First-principles data

r2SCAN meta-GGA run on RaAu2SnS4 in I222 finished: unit-cell volume (16 atoms) = 442.4 Å³
WC run on Tl3SbTe3 in #160 finished: unit cell volume (hexagonal axes, 21 atoms) = 705.7 Å³, volume per atom = 33.60 Å³
r2SCAN meta-GGA run on scandium aluminum oxide (Sc3AlO6) in #148 finished: volume of the unit cell (hexagonal axes, Z = 6) = 658.8 Å³, volume per atom = 10.98 Å³
r2SCAN meta-GGA run on MnCoC in P21/c finished: volume of the unit cell (12 atoms) = 116.6 Å³, volume per atom = 9.720 Å³
PET-MAD-S 1.6+D3(BJ) (machine-learned potential) run on calcium zinc phosphide (CaZn2P2) in #164 finished: cell volume V (Z = 1) = 93.13 Å³, volume per atom = 18.63 Å³
HSE06 hybrid DFT run on Cu3Au-type Pt3Hf finished: unit-cell volume (4 atoms) = 64.06 Å³
DFT-LDA run on B20 cobalt monogermanide finished: conventional cell volume (Z = 4) = 93.85 Å³
PET-OMat-S+D3(BJ) (machine-learned potential) run on Si2GeO6 in #21 finished: unit cell volume (Z = 2) = 264.4 Å³
r2SCAN meta-GGA run on ZrHf2GeO8 in #3 finished: cell volume V (12 atoms) = 157.0 Å³
HSE06+D3 run on lead cadmium bromide (Pb3CdBr8) in #186 finished: unit cell volume = 823.4 Å³, number of formula units Z = 2
r²SCAN+rVV10 run on Pd2SeS3 in #7 finished: cell volume = 238.2 Å³, number of formula units Z = 2, volume per atom = 19.85 Å³
WC run on intermetallic Ti6Cd2Cu in #69 finished: conventional cell volume (Z = 4) = 604.5 Å³, volume per atom = 16.79 Å³
PBEsol+D3 run on Sb4Se5S in #8 finished: cell volume = 511.4 Å³, number of formula units Z = 2
r2SCAN meta-GGA run on Be3N2 in R-3m finished: unit cell volume (hexagonal axes) = 118.3 Å³, number of atoms in the cell = 15
DFT-LDA run on intermetallic LaAlPb in #109 finished: cell volume = 321.8 Å³, number of formula units Z = 4, volume per atom = 26.82 Å³
r2SCAN meta-GGA run on hafnium tantalum carbide (HfTa3C4) in #65 finished: volume of the unit cell = 182.4 Å³, number of formula units Z = 2